Calculated properties

We ran rVV10 on SbS (P-3m1) and found that its unit-cell volume is 317.0 Å³ and its number of atoms in the cell is 12.

We ran MACE-MPA-0+D3(BJ) (machine-learned potential) on α-MgH2 (P42/mnm) and found that its volume of the unit cell is 58.22 Å³ and its number of atoms in the cell is 6.

We ran MS1 on monoclinic AgBaSbSe3 (P21/m) and found that its unit cell volume is 342.8 Å³, its number of formula units Z is 2 and its volume per atom is 28.57 Å³.

When tetragonal In2NSr4 (I41/amd) is calculated with r2SCAN, the volume of the conventional unit cell is 841.1 Å³ and the number of formula units Z is 4.